First-principles data

| Crystal | Space group | Case | Theory | Remark | Result |
|---|---|---|---|---|---|
| Ir4Ni | R-3m | -2% biaxial strain in the (0001) plane | DFT (r2SCAN) | - | lowest zone-centre optic mode frequency (negative when imaginary) 68.24 cm⁻¹ |
| K2PbCoO4 | I-4 | - | r2SCAN+U | - | Curie temperature 13 K; magnetic transition temperature (MFA) 16 K; ΘCW 16 K; energy width of the spin-wave spectrum 5.7 meV; stiffness constant D in the magnon dispersion E = Dq² 15 meV Å²; A_exch 0.13 pJ/m |
| Ba2Au3Al4Si | P-4m2 | - | DFT (r2SCAN) | - | D(EF) with spin-orbit interaction 0.52 per eV per atom |
| Na4Pu3VS8 | R-3m | - | DFT (r2SCAN) | - | net spin moment 1.06 μ_B/atom |
| GeBi2Te4/tin monosulfide bilayer | - | - | r2SCAN+rVV10 with HSE06 band edges | - | conduction band offset Ec(top layer) − Ec(bottom layer) -1.64 eV |
| Ti3W2Si2C7 | R3m | - | HISS | - | calculated bandgap energy 0.00 eV |
| GaSnSbSe5 | P21/m | - | r2SCAN+rVV10 | - | theoretical density 5.50 g cm⁻³; E_compound − E_competing phases 14 meV atom⁻¹; atomization energy per atom 3.31 eV per atom |
| CuAu-ordered CuAlS2 | - | - | DFT (PBEsol) | - | shear modulus (VRH average) 34.77 GPa; VRH Young's modulus 92.61 GPa; c11 154.0 GPa; c12 50.98 GPa; c13 75.13 GPa |
| Br2F5 | P-1, #2 | - | r2SCAN+rVV10 | - | hole mass 3° off [110] 2.1 m0; hole mass 4° off the ab-plane normal 7.4 m0; hole mass 14° off [1−10] 32 m0 |
| C9H13ClO4 | P21, #4 | - | hybrid DFT (HSE06) | - | calculated bandgap energy 5.18 eV |
| amorphous Si82La12Al6 oxynitride with 48% N | - | - | r2SCAN+rVV10 | a learned potential made the glass; this method failed its lab check; its conductivities tend to be low | Allen-Feldman thermal conductivity at 100 K 0.383 W/(m K); Allen-Feldman thermal conductivity at 150 K 0.591 W/(m K); Allen-Feldman thermal conductivity at 200 K 0.748 W/(m K); Allen-Feldman thermal conductivity at 250 K 0.864 W/(m K); Allen-Feldman thermal conductivity at 400 K 1.07 W/(m K); Allen-Feldman thermal conductivity at 500 K 1.15 W/(m K) |
| Zr3Ni8Zn | R3m | - | DFT (r2SCAN) | - | L* 81; color coordinate a* 1; yellowness (b*) 3; CIELAB chroma C* 3 |